Computed values

Task: estimate the GW (G0W0@r2SCAN) result for La2MgMoO6 (P-1).
Answer: calculated direct band gap 1.62 eV, bandgap calculated with spin–orbit coupling (SOC) 1.54 eV, VBM quasiparticle weight Z 0.74 and QP renormalization factor Z_CBM 0.73

Task: estimate the r2SCAN result for Cu2ZrTeSeS (C2/m).
Answer: distance to the convex hull 33 meV per atom, E_coh 4.39 eV per atom, density 5.52 g/cc and DFT+SOC formation energy -0.846 eV per atom

Q: What does r2SCAN+rVV10 give for Cs4SnBr6 (R-3c)?
A: The EFG Vzz (Sn) is -0.46 ×10²¹ V/m², the Sn quadrupolar asymmetry parameter ηQ is 0.00, the EFG Vzz (Br) is 11.8 ×10²¹ V/m², the Br quadrupolar asymmetry parameter ηQ is 0.19, the Br quadrupolar coupling constant CQ (absolute value) is 87.9 MHz and the position of the highest-frequency peak in the bromine NQR spectrum is 44.2 MHz.

Task: estimate the mBEEF result for an AuCu2In4(100) slab (C2/m) (slab thickness = 3.6 Å) (remark: doubtful: it includes the strain energy of another functional's geometry).
Answer: E_surf 0.77 J/m²

Q: What does PBEsol, from the optical spectrum give for PtAu2Al6 (Immm) (wavelength: 633, thickness: 10)?
A: The conduction-electron plasma energy is 7.50 eV.

Q: What does r2SCAN+rVV10 with HSE06 band edges give for a Cl(S) center in Rb6InP3S14 (C2/c) (on the 8f position with (x, y, z) = (0.07, 0.05, 0.35))?
A: The no. of unpaired e⁻ (charge +1) is 0.00, the no. of unpaired e⁻ (charge 0) is 1 and the no. of unpaired e⁻ (charge -1) is 0.00.

Task: estimate the r2SCAN result for Ni3PdCu (C2/m).
Answer: formation enthalpy 0.03 eV per atom

Q: What does DD-RSH-CAM give for a H(i) center in Mg2HgS3 (Fdd2)?
A: The transition level ε(+1/−1) measured from the VBM is 2.89 eV and the transition level ε(+1/−1) measured down from the CBM is 0.60 eV.

Task: estimate the r2SCAN+rVV10 result for SrPt3Bi3 (P6_3/m).
Answer: spectral reflectance R(λ) at 450 nm 40 %, spectral reflectance R(λ) at 550 nm 50 %, spectral reflectance R(λ) at 633 nm 51 % and spectral reflectance R(λ) at 650 nm 50 %

Task: estimate the r2SCAN+rVV10 result for PtIn16Nb15O48 (R3).
Answer: net magnetization 0.00 μ_B/atom

Task: estimate the r2SCAN+rVV10 result for NaY2US6 (R3).
Answer: in-plane (ab) electron effective mass 11 mₑ and electron effective mass along c 4.7 mₑ

Task: estimate the r2SCAN+rVV10 result for C6H5F3N2OS (Pnma).
Answer: calculated direct band gap 2.95 eV

Task: estimate the r2SCAN+rVV10 result for a Lu(0001)/Ge(111) junction.
Answer: smallest cross-interface atomic separation 2.80 Å and interface dipole barrier -1.28 eV

Task: estimate the r2SCAN result for Ba3Ga2Pb2 (Immm).
Answer: 6s-projected electron count per Pb site in the occupied bands 1.6, normalized first moment of the occupied Pb 6s projected density of states about EF -8.57 eV, 6p-projected electron count per Pb site in the occupied bands 3.6 and normalized first moment of the occupied Pb 6p projected density of states about EF -1.66 eV

Q: What does r2SCAN give for GeRuTe (P2_1/c)?
A: The root-mean-square displacement of Ge along one axis at 0 K is 0.038 Å, the root-mean-square displacement of Ru along one axis at 0 K is 0.031 Å and the root-mean-square displacement of Te along one axis at 0 K is 0.031 Å.

Q: What does r2SCAN with HSE06 band edges give for an O(i) center in majindeite (Mg2Mo3O8) (under the most favorable growth conditions for the defect)?
A: The E_form at the VBM (q = -2) is 8.57 eV.